Simulation summary

Q: What does HSE06 give for tetragonal Sr2CuGaO3S (P4/nmm)?
A: The cell volume V is 236.1 Å³ and the number of atoms in the cell is 16.

Task: estimate the PBEsol result for rhombohedral Zn4Be3Se3Te4 (R3m).
Answer: cell volume V (hexagonal axes) 967.2 Å³, number of atoms in the cell 42 and volume per atom 23.03 Å³

Task: estimate the PBEsol result for monoclinic In3AlP4 (Pm).
Answer: cell volume V 191.8 Å³ and number of formula units Z 1

Q: What does PET-MAD-S 1.6 (machine-learned potential) give for monoclinic Ag4Zn2TiGeSe8 (C2)?
A: The cell volume V is 797.9 Å³ and the number of atoms in the cell is 32.